Co3Ga (Pm-3m), -1% biaxial strain in the (001) plane | PBEsol+DMFT | linear specific heat coefficient γ 46.68 mJ/(mol K²)
tetragonal GeLaNi2Sb (P4/nmm), (110) surface, 4.3 Å slab | PBEsol+DMFT | linear specific heat coefficient γ 9.970 mJ/(mol K²)
trigonal molybdenum chromium niobium nitride (Mo2CrNbN4) (P-3m1) | PBEsol+DMFT | linear specific heat coefficient γ 18.144 mJ/(mol K²)
orthorhombic Co2LaMn2P4Y (C222) | PBEsol+DMFT | linear specific heat coefficient γ 12.69 mJ/(mol K²)
RuCo2Ir2ZnGa2 (P4mm) | PBEsol+DMFT | linear specific heat coefficient γ 73.768 mJ/(mol K²)
trigonal Ta-Nb-Ti-Co compound TaNb2TiCo8 (P3m1) | PBEsol+DMFT | linear specific heat coefficient γ 84.88 mJ/(mol K²)
layered LiMoO2 (R-3m), (10-10) surface, 6.4 Å slab | PBEsol+DMFT | linear specific heat coefficient γ 9.380 mJ/(mol K²)
monoclinic copper nickel oxide (CuNiO2) (C2/m) | PBEsol+DMFT | linear specific heat coefficient γ 35.804 mJ/(mol K²)
monoclinic BC3Nb8 (C2/m) | PBEsol+DMFT | linear specific heat coefficient γ 13.06 mJ/(mol K²)
orthorhombic Sc-Co-Zn compound Sc2Co2Zn (Immm) | PBEsol+DMFT | linear specific heat coefficient γ 12.940 mJ/(mol K²)
tetragonal Rh-Au compound Rh5Au (P4/mmm) | PBEsol+DMFT | linear specific heat coefficient γ 23.064 mJ/(mol K²)
trigonal niobium tungsten molybdenum selenide (NbWMoSe6) (P3m1) | PBEsol+DMFT | linear specific heat coefficient γ 7.875 mJ/(mol K²)
YFeB (P4/nmm), at 8 GPa | PBEsol+DMFT | linear specific heat coefficient γ 8.928 mJ/(mol K²)
ZrTiAg, (101) film, about 10 Å thick, with Li for the outermost Ag | PBEsol+DMFT | linear specific heat coefficient γ 13.164 mJ/(mol K²)
cubic Cd-Rh-In compound CdRh2In (Fm-3m) | PBEsol+DMFT | linear specific heat coefficient γ 4.300 mJ/(mol K²)
tetragonal Pt-Ni-Al compound Pt2Ni3Al5 (P4/mmm) | PBEsol+DMFT | linear specific heat coefficient γ 9.29 mJ/(mol K²)
MgCdIr2Rh2Al2 (P-4m2) | PBEsol+DMFT | linear specific heat coefficient γ 5.272 mJ/(mol K²)
ZrNiSn (P63mc) | PBEsol+DMFT | linear specific heat coefficient γ 1.782 mJ/(mol K²)
monoclinic ruthenium oxide (Ru2O5) (C2/m), (100) surface, 7.7 Å slab | PBEsol+DMFT | linear specific heat coefficient γ 15.603 mJ/(mol K²)
trigonal Ru-Al-Ni compound RuAl4Ni5 (P3m1) | PBEsol+DMFT | linear specific heat coefficient γ 43.05 mJ/(mol K²)
trigonal tungsten molybdenum carbide (WMoC) (P-3m1) | PBEsol+DMFT | linear specific heat coefficient γ 3.549 mJ/(mol K²)
monoclinic Pt2S6SeTeV2 (Cm), same cell size and shape as Nb2Pt2S6TeSe | PBEsol+DMFT | linear specific heat coefficient γ 44.80 mJ/(mol K²)
μ-phase Ni6Ta7, (10-11) surface, 4.2 Å slab | PBEsol+DMFT | linear specific heat coefficient γ 32.24 mJ/(mol K²)
hexagonal Ir-Co compound IrCo5 (P-62m), shear strain of +2.4% between the [1-100] and [0001] directions | PBEsol+DMFT | linear specific heat coefficient γ 68.10 mJ/(mol K²)